Computed values

With r2SCAN with HSE06 band edges, we obtain for a Sn_As center in Zn2Sr2As3 in C2/m, #12 (Wyckoff position 4i (0.43, 0, 0.38), at the chemical potential limit that most favours the defect) an E_form at the VBM (q = +1) of 1.26 eV, an E_form at the VBM (q = 0) of 1.41 eV and an E_form at the VBM (q = -1) of 1.94 eV.
With r2SCAN with HSE06 band edges, we obtain for Mg on Al's site in CaAlTaO5 in C2/c (in the growth that favours it most) an E_form at the VBM (q = 0) of 2.35 eV and an E_form at the VBM (q = -1) of 3.57 eV.
Calculations on a Zr_Si center in baghdadite (ZrCa3Si2O9) (4e position (0.17, 0.62, 0.68), grown under conditions most conducive to this defect) with r2SCAN with HSE06 band edges yield an E_form at the VBM (q = +3) of 0.25 eV, an E_form at the VBM (q = 0) of 2.18 eV, an E_form at the VBM (q = -1) of 7.71 eV, an E_form at the VBM (q = -2) of 13.64 eV, an E_form at the VBM (q = -3) of 19.06 eV and an E_form at the VBM (q = -4) of 25.28 eV.
With r2SCAN with HSE06 band edges, we obtain for a Te_Sb center in half-Heusler NiScSb (in the growth limit that most favours this defect) an E_form at the VBM (q = +1) of 0.04 eV and an E_form at the VBM (q = 0) of 0.41 eV.
With r2SCAN with HSE06 band edges, we obtain for a Cl_O center in SnSe2O6 in P21/c, #14 (4e position (0.08, 0.06, 0.74), grown under conditions most conducive to this defect) an E_form at the VBM (q = +1) of -0.65 eV, an E_form at the VBM (q = 0) of 1.93 eV and an E_form at the VBM (q = -1) of 5.50 eV.
Calculations on a Mg_Ga center in GaAg2BO4 in I-4, #82 (in equilibrium with the host's decomposition products) with r2SCAN with HSE06 band edges (remark: further charges may be stable) yield an E_form at the VBM (q = -1) of 1.74 eV.
With r2SCAN with HSE06 band edges, we obtain for a N_O center in LuSeO3F in P21/m, #11 (2e position (0.08, 0.25, 0.47), grown under conditions most conducive to this defect) an E_form at the VBM (q = +1) of 2.41 eV, an E_form at the VBM (q = 0) of 4.25 eV and an E_form at the VBM (q = -1) of 6.62 eV.
With r2SCAN with HSE06 band edges, we obtain for As vacancy in chalcopyrite GaAlAs2 in I-42d (in the growth that favours it most) (remark: further charges may be stable) an E_form at the VBM (q = +3) of 1.98 eV, an E_form at the VBM (q = +2) of 2.16 eV, an E_form at the VBM (q = +1) of 2.24 eV, an E_form at the VBM (q = 0) of 3.27 eV, an E_form at the VBM (q = -1) of 4.17 eV and an E_form at the VBM (q = -2) of 5.99 eV.